Calculated properties

crystal; symmetry; functional; unit cell volume (12 atoms) [Å³]
ScCoNi; No. 74; DFT-r2SCAN; 162.1